DFT results

* Bi3SbO7 (P-1): HSE06 cell volume V (Z = 2) 332.2 Å³
* La3Cu2Sn2 (Immm): MACE-MPA-0 (machine-learned potential) cell volume V (14 atoms) 388.6 Å³
* TlAsSe2 (P21): r2SCAN cell volume V (Z = 2) 240.1 Å³
* Ca6SiGeO2 (P4/mmm): HISS cell volume V 207.8 Å³, number of atoms in the cell 10, volume per atom 20.78 Å³
* Hf3S5Te (P3m1): r²SCAN+D3(BJ) (remark: doubtful) cell volume V 211.4 Å³, number of atoms in the cell 9, volume per atom 23.49 Å³
* LaScGe (I4/mmm): PBEsol cell volume V 297.6 Å³, number of formula units Z 4
* Ga2PSb (Pmn21): PBEsol cell volume V (8 atoms) 191.6 Å³, volume per atom 23.95 Å³
* Ti5MoC3N3 (P3m1): r²SCAN+SOC cell volume V 118.3 Å³, number of formula units Z 1, volume per atom 9.861 Å³
* Ag2BiS3 (P21/c): PBEsol cell volume V 559.3 Å³, number of atoms in the cell 24
* Ba5Ca (Amm2): PET-OMAD-S (machine-learned potential) cell volume V 657.7 Å³, number of atoms in the cell 12, volume per atom 54.81 Å³
* DyAsO4 (I41/amd): MACE-MPA-0 (machine-learned potential) cell volume V (24 atoms) 327.3 Å³
* LaAlPAs (P-4m2): LDA cell volume V 222.3 Å³, number of formula units Z 2
* TlTaS3 (Pnma): r²SCAN-L cell volume V (20 atoms) 478.0 Å³, volume per atom 23.90 Å³
* Sr2Mg(BO3)2 (C2/m): r2SCAN cell volume V (22 atoms) 248.8 Å³, volume per atom 11.31 Å³
* Li3PbBi3Te7 (R3): r2SCAN cell volume V (hexagonal axes) 1310 Å³, number of atoms in the cell 42, volume per atom 31.18 Å³
* Cs4Au6S5 (P31m): PBEsol cell volume V 483.2 Å³, number of atoms in the cell 15, volume per atom 32.21 Å³
* CrRh3 (Pm-3m): r2SCAN (remark: doubtful) cell volume V 55.04 Å³, number of formula units Z 1
* Ti2Pt2C (P-3m1): r2SCAN cell volume V (Z = 1) 67.45 Å³
* RbLiMnI4 (I-4): r²SCAN+U cell volume V (Z = 2) 626.4 Å³, volume per atom 44.74 Å³
* In2Al7 (P-31m): PBEsol cell volume V 165.8 Å³, number of formula units Z 1, volume per atom 18.43 Å³
* InGa2B2As5 (R3m): PET-OMAD-S (machine-learned potential) cell volume V (hexagonal axes) 596.7 Å³, number of atoms in the cell 30, volume per atom 19.89 Å³
* LaAu3Cu2 (P6/mmm): r²SCAN+rVV10 cell volume V 111.5 Å³, number of formula units Z 1, volume per atom 18.58 Å³
* Co4Ni2Al5In (I4/mmm): BEEF-vdW cell volume V (24 atoms) 300.0 Å³
* SrRhZnGa (R3m): r2SCAN cell volume V (hexagonal axes, 12 atoms) 266.9 Å³, volume per atom 22.24 Å³